derived from VASP (r2SCAN) and from the RPA on formation and cohesion (on r2SCAN's orbitals) gives trigonal NaRhTe2 (P-3m1) an abs(ΔEf(RPA) − ΔEf(DFT)) of 0.017 eV per atom.